Q: What does HSE06 (on a learned potential's structures, which DFT didn't relax again where its forces were small, with any size correction from that potential's own relaxations, and in HSE06's lattice) give for La5Al3Ti3O18 (P-1)?
A: The copper interstitial migration energy along the most favorable pathway (HSE06) is 0.3 eV.